First-principles data

CaAu4Bi4 (space group I4/m)
functional: HSEsol
volume of the unit cell (18 atoms): 467.4 Å³
volume per atom: 25.97 Å³